Calculated properties

formula & symmetry & theory & result \\
\hline
hexagonal ZrNiC & P-62m & r²SCAN & energy above hull (E_hull) 327 meV atom⁻¹; cohesive energy Ec 6.33 eV/atom; total DOS at the Fermi energy 0.19 per eV per atom; Sommerfeld constant without mass enhancement 1.38 mJ/(mol K²); mass density 7.84 g/cc \\
monoclinic ordered PdGe0.25Si0.75 & Pm & r²SCAN & energy above hull (E_hull) 30 meV atom⁻¹; cohesive energy Ec 4.77 eV/atom; total DOS at the Fermi energy 0.25 per eV per atom; Sommerfeld constant without mass enhancement 1.18 mJ/(mol K²); mass density 8.00 g/cc \\
cubic RuSn & Pm-3m & PBEsol & mean linear expansion coefficient α at 300 K 9.388 ppm/°C; Grüneisen constant γ at 300 K 2.224; isobaric heat capacity at 300 K 49.00 J/(mol K); entropy at 298.15 K 69.06 J/(mol K) \\
Cu3PO4 & P-3m1 & a learned potential, harmonic, on a structure that the potential relaxed and DFT didn't & MLIP ratio of the top to the bottom of the first phonon gap (1 if gapless) 1.2; zero-point energy from a machine-learned potential 70.5 meV atom⁻¹; vibrational entropy at 298 K from a machine-learning potential 204.0 J/(mol K) \\
Hf2SnC MAX phase & P63/mmc & r²SCAN & lattice vibrational entropy at 50 K 12.0 J/(mol K); lattice vibrational entropy at 100 K 41.6 J/(mol K); lattice vibrational entropy at 200 K 87.6 J/(mol K); lattice vibrational entropy at 298 K 120.0 J/(mol K); lattice vibrational entropy at 600 K 184.0 J/(mol K); lattice vibrational entropy at 1000 K 233.6 J/(mol K) \\
Ca2LaInN & P4/mmm & r2SCAN+rVV10 & energy above hull (E_hull) 12 meV atom⁻¹; cohesive energy Ec 4.15 eV/atom; total DOS at the Fermi energy 0.67 per eV per atom; Sommerfeld constant without mass enhancement 7.95 mJ/(mol K²); mass density 4.67 g/cc \\
WC-type MoN & - & PET-OMAD-S (machine-learned potential) & softest optical mode frequency at q = 0 (negative if unstable) 479.4 cm-1; mean linear expansion coefficient α at 300 K 6.784 ppm/°C; CTE perpendicular to c at 300 K 9.934 ppm/°C; linear thermal expansivity along c at 300 K 0.485 ppm/°C; Grüneisen constant γ at 300 K 1.966; isobaric heat capacity at 300 K 40.36 J/(mol K) \\
monoclinic SmTm9Bi2Pt2Sn7Ge2SiO42 & C2/m & r2SCAN, quasi-harmonic to first order, at constant pressure, with the electrons' part, if any & heat capacity at constant pressure at 300 K (r2SCAN) 1287 J/(mol K) \\
trigonal In25Se24 & P-31m & r2SCAN+rVV10, harmonic, at constant volume & harmonic phonon specific heat Cph at 298 K using the r2SCAN functional 1176 J/(mol K) \\
La2MnZrS6 & P21/c & r²SCAN & lattice vibrational entropy at 50 K 35 J/(mol K); lattice vibrational entropy at 100 K 108 J/(mol K); lattice vibrational entropy at 200 K 235 J/(mol K); lattice vibrational entropy at 298 K 324 J/(mol K); lattice vibrational entropy at 600 K 492 J/(mol K); lattice vibrational entropy at 1000 K 618 J/(mol K) \\
orthorhombic Hf4SiC2 & Cmcm & r²SCAN & energy above hull (E_hull) 66 meV atom⁻¹; cohesive energy Ec 7.37 eV/atom; total DOS at the Fermi energy 0.33 per eV per atom; Sommerfeld constant without mass enhancement 5.46 mJ/(mol K²); mass density 11.79 g/cc; formation energy with SOC -0.898 eV/atom \\
rhombohedral P2TeSe6 & R3 & r2SCAN+rVV10 & lattice vibrational entropy at 50 K 63.0 J/(mol K); lattice vibrational entropy at 100 K 145.8 J/(mol K); lattice vibrational entropy at 200 K 262.8 J/(mol K); lattice vibrational entropy at 298 K 342.0 J/(mol K); lattice vibrational entropy at 600 K 491.4 J/(mol K); lattice vibrational entropy at 1000 K 603.9 J/(mol K) \\